First-principles data

wurtzite AlN in P63mc by PBE -> unit cell volume (Z = 2) 42.68 Å³
Cu₂MnZr₈(PO₄)₁₂ in #2 by r2SCAN+U -> volume of the conventional unit cell 1012 Å³, number of formula units Z 1
Pd12CoSn3 in P4/mmm by MACE-MPA-0 (machine-learned potential) -> unit cell volume (16 atoms) 258.4 Å³
CsBi₂ in #227 by LDA -> unit cell volume 886.0 Å³, number of formula units Z 8
Y₈FeSb₃Se₄ in #166 by SevenNet-l3i5 (machine-learned potential) -> unit cell volume (hexagonal axes, 48 atoms) 1298 Å³
W₂OF₈ in #12 by LDA -> unit-cell volume 301.9 Å³, number of atoms in the cell 22, volume per atom 13.72 Å³
defect chalcopyrite CdGa₂Te₄ by PBEsol -> unit cell volume (Z = 2) 439.3 Å³
CsH₂AsO₄ in #43 by r2SCAN+rVV10 -> unit cell volume (Z = 8) 991.4 Å³, volume per atom 15.49 Å³
NaBiS₂ in #92 by r2SCANh -> volume of the unit cell (16 atoms) 385.3 Å³, volume per atom 24.08 Å³
Li₂NbO₃ in #71 by r2SCAN -> volume of the unit cell 109.7 Å³, number of atoms in the cell 12
ZrTiSi₄ in #22 by PBEsol -> cell volume 362.2 Å³, number of formula units Z 4
SrBi in Cmcm by PBE -> cell volume (8 atoms) 302.5 Å³
Au₈Al in #12 by PET-OMat-S (machine-learned potential) (remark: doubtful: it relaxed to a cell whose proportions differ from the given one's by over 8%) -> unit cell volume (Z = 2) 317.2 Å³
Cs₂AuF₆ in #139 by r2SCAN -> volume of the unit cell 374.4 Å³, number of atoms in the cell 18
SnZn₃O₄ in #8 by MACE-MPA-0 (machine-learned potential) -> unit cell volume 447.1 Å³, number of formula units Z 4
Pb4CdTe5 in I4/m by r2SCAN+rVV10 -> cell volume V 657.0 Å³, number of formula units Z 2
MgInVO₄ in #91 by r2SCAN+U -> cell volume (Z = 4) 322.6 Å³, volume per atom 11.52 Å³
TiAgCuRu in P4mm by MACE-MPA-0 (machine-learned potential) -> unit cell volume (Z = 1) 60.55 Å³
ordered BaSn₀.₅Ge₀.₅O₃ in #123 by rSCAN -> conventional cell volume 130.6 Å³, number of atoms in the cell 10
In₃Cu₂Co₂Sb₃ in #156 by MACE-MPA-0 (machine-learned potential) -> volume of the unit cell (10 atoms) 199.1 Å³, volume per atom 19.91 Å³
hexagonal La₂O₃ in #164 by r2SCAN -> volume of the conventional unit cell (5 atoms) 82.15 Å³, volume per atom 16.43 Å³
TaSiC₂ in #186 by PBE -> volume of the conventional unit cell (8 atoms) 99.97 Å³
Rb₃AgS₂ in #72 by r2SCAN+rVV10 -> cell volume V (24 atoms) 838.3 Å³
La₇Mg₂N₈ in #164 by PBEsol -> unit cell volume (Z = 1) 288.8 Å³
RbTlGeCl₅Br in #44 by PBEsol -> unit-cell volume (Z = 2) 481.9 Å³, volume per atom 26.77 Å³
MoAl₂ in #70 by r2SCAN -> unit cell volume 364.3 Å³, number of formula units Z 8
Zr₄NiCo in #97 by mBEEF -> volume of the conventional unit cell (Z = 2) 215.2 Å³, volume per atom 17.94 Å³
Al₄As₃N in #215 by GFN1-xTB (tight binding) -> unit cell volume 151.1 Å³, number of atoms in the cell 8
LiH2PO3S in Cm by PBEsol -> unit cell volume 189.7 Å³, number of atoms in the cell 16
Li₂CoCl₄ in #65 by r2SCAN -> volume of the unit cell 263.0 Å³, number of formula units Z 2
Cd₂P₂O₇ in #12 by MACE-MPA-0 (machine-learned potential) -> conventional cell volume (22 atoms) 287.0 Å³
Cs₂AgSbCl₆ in #166 by r2SCAN+rVV10 -> volume of the conventional unit cell (hexagonal axes) 1806 Å³, number of atoms in the cell 60